Task: estimate the r2SCAN result for monoclinic Ta12O29 (No. 12).
Answer: density of states at the Fermi level 0.22 per eV per atom

Q: What does r2SCAN give for monoclinic Sc2Zr4Ga3N3 (No. 15)?
A: The density of states at the Fermi level is 0.25 per eV per atom.

Task: estimate the r2SCAN result for tetragonal BaCu2Ga2 (No. 139).
Answer: density of states at the Fermi level 0.41 per eV per atom

Task: estimate the r2SCAN+U result for rhombohedral Ba4NiOs2O12 (No. 166).
Answer: density of states at the Fermi level 0.27 per eV per atom

Task: estimate the r2SCAN result for monoclinic Sc4BBr2Cl3 (No. 12).
Answer: density of states at the Fermi level 0.40 per eV per atom

Q: What does r2SCAN+rVV10 give for rhombohedral As4Te3 (No. 166)?
A: The density of states at the Fermi level is 0.050 per eV per atom.

Task: estimate the r2SCAN result for monoclinic Mg2RuGe2 (No. 12).
Answer: density of states at the Fermi level 0.41 per eV per atom

Task: estimate the r2SCAN result for CaGaSn2 (P4/mmm).
Answer: density of states at the Fermi level 0.41 per eV per atom

Task: estimate the r2SCAN result for monoclinic La3Rh2Ge4 (No. 12).
Answer: density of states at the Fermi level 0.60 per eV per atom

Q: What does r2SCAN give for cubic VRhSb (No. 216)?
A: The density of states at the Fermi level is 0.59 per eV per atom.

Task: estimate the r2SCAN result for Mg4ZnIn7 (P-3m1).
Answer: density of states at the Fermi level 0.34 per eV per atom

Q: What does r2SCAN give for Ba3Np2N6 (I4/mmm)?
A: The density of states at the Fermi level is 0.40 per eV per atom.

Task: estimate the r2SCAN result for hexagonal YRh3Cu2 (No. 191).
Answer: density of states at the Fermi level 0.86 per eV per atom

Task: estimate the r2SCAN result for tetragonal CePt2GaSi (No. 129).
Answer: density of states at the Fermi level 0.61 per eV per atom

Task: estimate the r2SCAN result for rhombohedral Rb2PaU3O12 (No. 166).
Answer: density of states at the Fermi level 0.59 per eV per atom

Q: What does r2SCAN give for hexagonal Pt9Cu3B5 (No. 189)?
A: The density of states at the Fermi level is 0.20 per eV per atom.